{"formula": "orthorhombic RbCu2VS4", "sg": "Ama2", "xc": "r2SCAN, harmonic, at constant volume", "constant-volume heat capacity at 298 K (r2SCAN, harmonic approximation) [J/(mol K)]": 178.4}